DFT results

compound  space group  system  functional  remark  substitution energy [eV]
BaCaTi2O6  Amm2  Cs substituting for Ba, 1 in 4  r2SCAN  -  5.93
Ge3Si  P3m1  Al substituting for Ge (site 2 of 6), 1 in 24  LDA  -  0.51
trigonal ordered PtS₀.₇₅Se₁.₂₅  P3m1  substitutional P impurity at the S site (P_S) (site 1 of 3), 1 out of 9  r2SCAN+D3(BJ)  -  0.26
rock-salt hafnium(III) nitride  Fm3̄m  substitutional C impurity at the N site (C_N), 1 out of 16  PBE  doubtful: it includes the strain energy of another functional's geometry  1.29
monoclinic Hf₂TiC₃  P2/m  substitutional Mo impurity at the Ti site (Mo_Ti), 1 out of 4  PBE  doubtful: it includes the strain energy of another functional's geometry  1.40
InGa5N6  P3m1  C substituting for N (site 1 of 6), 1 in 18  WC  doubtful: it includes the strain energy of another functional's geometry  3.74
rhombohedral ScInO₃  R3c  substitutional Ga impurity at the In site (Ga_In), 1 out of 8  SCAN  doubtful: it includes the strain energy of another functional's geometry  -0.25
ε-diindium trisulfide  -  substitutional Cd impurity at the In site (Cd_In), 1 out of 12  LDA  -  1.41